a-Ge₃₅Ga₇Se₅₈ by r2SCAN+rVV10 (remark: a learned potential made the glass) => vibrational entropy S_vib at room temperature 4.75 k_B per atom, zero-point vibrational energy (ZPVE) 27.4 meV per atom
MoAsO₅ [#15], at 4 GPa by PBEsol+DMFT => electronic specific heat coefficient 30.408 mJ/(mol K²)
LiRhSn₄ [#140] by r2SCAN => energy above the convex hull 0.0 meV per atom, cohesive energy Ec 3.67 eV/atom, total DOS at the Fermi energy 0.20 per eV per atom, bare linear specific-heat coefficient γb 2.88 mJ/(mol K²), crystal density 7.73 g/cm3, spin-orbit-corrected formation energy per atom -0.319 eV/atom
HfCr₅P₃ [#11] by r2SCAN => energy above the convex hull 20 meV per atom, cohesive energy Ec 4.34 eV/atom, total DOS at the Fermi energy 0.60 per eV per atom, bare linear specific-heat coefficient γb 12.69 mJ/(mol K²), crystal density 7.37 g/cm3, spin-orbit-corrected formation energy per atom -0.569 eV/atom
Mn3O5(OH) [Cm] by harmonic phonons (r2SCAN, with PBEsol+U's Born charges) => S_vib(298 K, r2SCAN) 133 J/(mol K), constant-volume heat capacity at 298 K (r2SCAN, harmonic approximation) 166 J/(mol K), largest vibrational wavenumber at the Brillouin-zone centre (r2SCAN, LO shift omitted) 3537 1/cm, frequency of the most unstable phonon mode from r2SCAN (negative, or 0 if all modes are stable) 0 1/cm, r2SCAN wavenumber of the lowest Γ-point optical phonon (negative when imaginary) 128 1/cm, mean phonon wavenumber at the r²SCAN level 543 1/cm
Ta2PtS6 [C2/m] by r2SCAN+rVV10 => energy above the convex hull 0.0 meV per atom, cohesive energy Ec 5.58 eV/atom, total DOS at the Fermi energy 0.11 per eV per atom, bare linear specific-heat coefficient γb 2.43 mJ/(mol K²), crystal density 7.10 g/cm3, spin-orbit-corrected formation energy per atom -0.985 eV/atom
ZrTiCN [#160] by r2SCAN => energy above the convex hull 69 meV per atom, cohesive energy Ec 7.15 eV/atom, total DOS at the Fermi energy 0.30 per eV per atom, bare linear specific-heat coefficient γb 2.84 mJ/(mol K²), crystal density 6.11 g/cm3
RhPt₄Ag₃ [#156] by PBEsol+DMFT => electronic specific heat coefficient 29.520 mJ/(mol K²)